First-principles data

| Compound | Space group | Method | Rigidity modulus [GPa] | Young's modulus E [GPa] | Poisson's ratio ν | Calculated density [g/cc] | Bulk modulus [GPa] | Ranganathan–Ostoja-Starzewski anisotropy index |
|---|---|---|---|---|---|---|---|---|
| trigonal YAgP2S6 | P-31c, No. 163 | r2SCAN+rVV10 | 14.8 | 37.8 | 0.28 | 3.34 | 23.7 | 1.8 |